Computed values

1. cubic PbTiO3 (Pm-3m): TPSS unit cell volume 61.68 Å³, number of formula units Z 1
2. BaY2PdO5 (P4/mbm): r2SCAN unit cell volume 249.8 Å³, number of formula units Z 2, volume per atom 13.88 Å³
3. PbSnSeTe (Pmm2): PBEsol volume of the unit cell (8 atoms) 238.4 Å³, volume per atom 29.80 Å³
4. FePd2Al3 (P-3m1): r2SCAN (remark: not the ground state) unit cell volume 81.55 Å³, number of formula units Z 1
5. InFeO3 (Cmcm): PBE+U volume of the conventional unit cell 245.0 Å³, number of formula units Z 4
6. Co4NiAg (Amm2): PET-OMat-S (machine-learned potential) volume of the conventional unit cell 144.1 Å³, number of atoms in the cell 12
7. LiCu5Si2 (Amm2): r2SCAN volume of the unit cell 187.0 Å³, number of formula units Z 2
8. Cs2KMoBr3Cl3 (Fmm2): PBEsol volume of the unit cell 1325 Å³, number of atoms in the cell 40
9. face-centered cubic Ta: SCAN unit cell volume 72.57 Å³, number of atoms in the cell 4
10. Ti3NbMn3 (P-6m2): r2SCAN unit cell volume (7 atoms) 106.5 Å³, volume per atom 15.21 Å³
11. TiMo3 (P4/mmm): LDA unit cell volume 59.71 Å³, number of formula units Z 1
12. Cs3UPu2Se6 (C2/m): r²SCAN+rVV10 conventional cell volume 811.2 Å³, number of atoms in the cell 24, volume per atom 33.80 Å³